Calculated properties

Crystal, Symmetry, Functional, Result
CoFeSrP₂, I4̄m2, r²SCAN, conventional cell volume 163.2 Å³; number of formula units Z 2; volume per atom 16.32 Å³
CsHF₂, R3̄m, r2SCAN+rVV10+SOC, "conventional cell volume (hexagonal axes, 12 atoms) 273.5 Å³"
BaSr4N2Se2, C2/m, PBEsol, conventional cell volume (Z = 2) 476.3 Å³
Sn₂LiRbTe₃, R3m, r2SCAN+rVV10, "conventional cell volume (hexagonal axes, 21 atoms) 689.6 Å³"